DFT results

When Al4SiO4 (Cmc21) is calculated with DFT (r2SCAN), the cell volume is 556.6 Å³ and the number of atoms in the cell is 36.